DFT results

We ran MACE-MPA-0+D3(BJ) (machine-learned potential) on HfSeH$_2$ in R$\bar{3}$m (biaxial ε$_∥$ = -2%, (0001) plane) and found that its mean atomic volume is 12.0 Å³/atom.